First-principles data

PBEsol+DMFT run on Ni7Sn (space group P-6m2), -1.2% biaxial strain in the (0001) plane finished: electronic heat capacity coefficient γ = 94.56 mJ/(mol K²)
PBEsol+DMFT run on hexagonal lanthanum ruthenium boride (LaRu3B2) (space group P6/mmm) finished: electronic heat capacity coefficient γ = 9.486 mJ/(mol K²)
PBEsol+DMFT run on CaNi2Ga (space group P63/mmc) finished: electronic heat capacity coefficient γ = 7.660 mJ/(mol K²)
PBEsol+DMFT run on rhombohedral IrCo2Pt intermetallic (space group R-3m), (11-20)-oriented surface, film 4.0 angstroms in thickness finished: electronic heat capacity coefficient γ = 120.80 mJ/(mol K²)
PBEsol+DMFT run on tetragonal ZrTi2Mo intermetallic (space group P4/mmm) finished: electronic heat capacity coefficient γ = 17.796 mJ/(mol K²)
PBEsol+DMFT run on orthorhombic ScPtCoCu intermetallic (space group Pmmm) finished: electronic heat capacity coefficient γ = 24.860 mJ/(mol K²)
PBEsol+DMFT run on tetragonal cobalt iridium silicide (Co2IrSi3) (space group P4/mmm) finished: electronic heat capacity coefficient γ = 14.904 mJ/(mol K²)
PBEsol+DMFT run on trigonal LaScPd2Ga2 intermetallic (space group P-3m1) finished: electronic heat capacity coefficient γ = 11.562 mJ/(mol K²)
PBEsol+DMFT run on trigonal Cu4 S1 Se1 Te2 (space group P3m1) finished: electronic heat capacity coefficient γ = 12.520 mJ/(mol K²)
PBEsol+DMFT run on orthorhombic Ir1 Ni1 Pt2 Ta2 Zn2 (space group C222), (001) biaxial strain, ε = -0.8% finished: electronic heat capacity coefficient γ = 18.024 mJ/(mol K²)
PBEsol+DMFT run on monoclinic hafnium vanadium carbide (Hf5VC6) (space group C2/m) finished: electronic heat capacity coefficient γ = 8.47 mJ/(mol K²)
PBEsol+DMFT run on trigonal sodium ruthenium sulfide (NaRuS2) (space group P-3m1) finished: electronic heat capacity coefficient γ = 17.288 mJ/(mol K²)
PBEsol+DMFT run on tetragonal Fe2CoPd intermetallic (space group I4/mmm), in the Fe2CoNi lattice finished: electronic heat capacity coefficient γ = 65.12 mJ/(mol K²)
PBEsol+DMFT run on monoclinic cobalt germanide (CoGe2) (space group C2/m) finished: electronic heat capacity coefficient γ = 4.476 mJ/(mol K²)
PBEsol+DMFT run on B2 CoGa (space group Pm-3m), at 9 GPa finished: electronic heat capacity coefficient γ = 3.376 mJ/(mol K²)
PBEsol+DMFT run on orthorhombic Hf4Ni3Co intermetallic (space group Pmmm) finished: electronic heat capacity coefficient γ = 21.152 mJ/(mol K²)
PBEsol+DMFT run on monoclinic scandium manganese gallium carbide (Sc2Mn2Ga2C) (space group C2/m) finished: electronic heat capacity coefficient γ = 15.428 mJ/(mol K²)
PBEsol+DMFT run on CrRuFeGa (space group F-43m) finished: electronic heat capacity coefficient γ = 26.132 mJ/(mol K²)
PBEsol+DMFT run on hexagonal molybdenum vanadium telluride (MoVTe4) (space group P-6m2), uniaxial [1-100] strain of -4.5% finished: electronic heat capacity coefficient γ = 19.242 mJ/(mol K²)
PBEsol+DMFT run on CoGe (space group Pnma), (100) surface, 13.4 Å film finished: electronic heat capacity coefficient γ = 15.782 mJ/(mol K²)
PBEsol+DMFT run on orthorhombic Co2PtCu intermetallic (space group Pmmm) finished: electronic heat capacity coefficient γ = 79.28 mJ/(mol K²)
PBEsol+DMFT run on orthorhombic rhenium iron phosphide (ReFeP) (space group Pnma), (010)-oriented surface, film 7.5 angstroms in thickness finished: electronic heat capacity coefficient γ = 18.519 mJ/(mol K²)
PBEsol+DMFT run on rhombohedral ordered Hf0.75Zr0.25Fe2 (space group R3m) finished: electronic heat capacity coefficient γ = 33.90 mJ/(mol K²)
PBEsol+DMFT run on orthorhombic YTiAg4 intermetallic (space group Cmmm) finished: electronic heat capacity coefficient γ = 24.888 mJ/(mol K²)
PBEsol+DMFT run on orthorhombic Ni2Cu5 intermetallic (space group Immm) finished: electronic heat capacity coefficient γ = 11.585 mJ/(mol K²)
PBEsol+DMFT run on NiBiSe, (001) film, about 9 Å thick, with In for the outermost Bi finished: electronic heat capacity coefficient γ = 7.965 mJ/(mol K²)
PBEsol+DMFT run on rhombohedral Ti2Co3Al2 intermetallic (space group R3m), (11-20)-oriented surface, film 4.1 angstroms in thickness finished: electronic heat capacity coefficient γ = 101.78 mJ/(mol K²)
PBEsol+DMFT run on cubic cobalt indium sulfide (Co4InS8) (space group F-43m) finished: electronic heat capacity coefficient γ = 43.72 mJ/(mol K²)
PBEsol+DMFT run on rhombohedral As1 Co3 O8 (space group R-3m), P = 20 GPa finished: electronic heat capacity coefficient γ = 83.86 mJ/(mol K²)
PBEsol+DMFT run on Pd5PbBi (space group P4/mmm) (remark: doubtful: differences from other cells or methods may come from unequal k-meshes, smearings or other settings) finished: electronic heat capacity coefficient γ = 4.914 mJ/(mol K²)
PBEsol+DMFT run on tetragonal Ru2CoNiAl4 intermetallic (space group P4mm) finished: electronic heat capacity coefficient γ = 10.688 mJ/(mol K²)
PBEsol+DMFT run on LaAuPd2 (space group R3m), on the lattice of LaAuCu2 finished: electronic heat capacity coefficient γ = 3.912 mJ/(mol K²)